We ran GGA-PBEsol on the (11-20) surface of Cs2PdTeO6 (P-3m1) (9.6 Å film) and found that its surface energy is 0.3 J/m2.

We ran r²SCAN on a Ge4Nb3Sc2(0 1 0) slab (Pnma) (outermost layer Ge, subsurface Sc) and found that its surface energy is 1.6 J/m2.

We ran r²SCAN on a B4HfMg(0001) slab (P6/mmm) and found that its surface energy is 1.6 J/m2.

When the (110) surface of Hf2TaC2N (P4/nmm) is calculated with r²SCAN, the surface energy is 1.7 J/m2.

When a TaZn2(10-12) slab (P63/mmc) is calculated with r²SCAN, the surface energy is 2.3 J/m2.

When a KP2PdRb(0 1 0) slab (Cmc21) is calculated with r²SCAN+rVV10, the surface energy is 0.5 J/m2.

We ran r²SCAN on an O14P2Sr2Te2Zn3(1 0 3) slab (P21/c) and found that its surface energy is 0.8 J/m2.

We ran r²SCAN+rVV10 on a Cd3Ti(20-21) slab (P-6m2) and found that its surface energy is 1.1 J/m2.